Task: estimate the HSE06+SOC result for a ZnS1−xTex (x = 0.3125)/ZnSe heterostructure, strained to ZnSe (001).
Answer: calculated band gap of the second layer 2.323 eV